{"compound": "InMoO3", "space_group": "P21/c, No. 14", "method": "r2SCAN", "volume [Å³ per atom]": 14}